Computed values

According to r2SCAN+rVV10, C8H4Cl2N2S2 (space group P-1) has an energy above hull of 368 meV/atom, a cohesive energy of 4.87 eV/atom and a density of 1.79 g/cm³.

According to r2SCAN+rVV10, F-43m ZnSe(100) on I41/a BaWO4(001) has a work of separation of 0.750 J/m², a shortest distance across of 2.18 Å and an interface dipole of 1.28 eV.

At the r2SCAN+rVV10 level, Rb2Ag2SnTe4 (space group Fmm2) shows a net moment of 0.00 μB/atom.

At the r2SCAN with spin–orbit coupling level, free holes in Ba2Sr2P2O (space group I4/mmm) (remark: The undoped crystal's own electrons and holes change the coefficient by 10 μV/K or more up to 10¹⁸ per cm³ at 900 K, and the second set's often at heavier doping and lower temperature too. Those values hang on the gap, and on giving electrons and holes the same relaxation time. r2SCAN usually makes a gap too narrow. HSE06 gives these bands a gap of 1.19 eV) shows a Seebeck coefficient at 600 K (doping 1e+18 per cm³) of 577 μV/K, a Seebeck coefficient at 600 K (doping 1e+19 per cm³) of 383 μV/K, a Seebeck coefficient at 600 K (doping 1e+20 per cm³) of 212 μV/K and a Seebeck coefficient at 600 K (doping 1e+21 per cm³) of 110 μV/K.

According to r2SCAN+rVV10, Rb3Ca2Cl7 (space group I4/mmm) has a net moment of 0.00 μB/atom.

At the HSE06 level, a lithium atom occupying a strontium lattice site in Sr(SCN)2 (space group C2/c) (remark: further charges may be stable) shows a transition level above valence band (0/-1) of 0.72 eV and a transition level below conduction band (0/-1) of 4.29 eV.

According to HSE06, Nb3WSi2C6 (space group P3m1) has a density of states within about 0.4 eV of the Fermi level of 0.302 states/eV per atom.

At the r2SCAN+U level, Li2FeBr4 (space group Cmmm) shows a bulk modulus of 23 GPa.